First-principles data

We ran HSEsol on Li3NaCl4 (R-3m) and found that its theoretical band gap is 7.21 eV.

We ran r²SCAN on BaCu2O3 (P41212) and found that its crystal density is 6.21 g cm⁻³, its energy relative to the most stable decomposition products is 36 meV per atom and its cohesive energy Ec is 4.52 eV per atom.

We ran r2SCAN+U on VMn2O4 (I41/amd) and found that its largest site-resolved magnetic moment is 4.17 Bohr magnetons, its spontaneous magnetization is 0.00 T and its energy of the lowest non-ferromagnetic order relative to the ferromagnetic state is -18.9 meV per magnetic atom.

We ran r2SCAN+U on V4Fe2O13 (C2) and found that its total magnetic moment per atom is 0.00 Bohr magnetons per atom.

We ran r²SCAN on CsGeBr3 (Cmc21) and found that its theoretical minimum direct energy gap is 3.72 eV.

When GaNiCoMg (F-43m) is calculated with r²SCAN, the total magnetic moment per atom is 0.00 Bohr magnetons per atom.

We ran LDA on ZnMgSe2 (P3m1) and found that its theoretical lowest direct band-gap energy E_dir is 1.594 eV.

When HgLi2Br4 (Pc) is calculated with PBEsol, the maximum longitudinal piezoelectric constant e33 is 0.31 C m⁻², the maximum longitudinal piezoelectric coefficient d33 is 22.2 pC/N, the largest g33 over all crystal orientations is 305.8 mV m/N, the highest piezoelectric charge constant in shear is 36.9 pC/N, the piezoelectric d coefficient for hydrostatic loading is 1.1 pC/N and the highest piezoelectric coupling k² for thickness-longitudinal vibration is 6.7 %.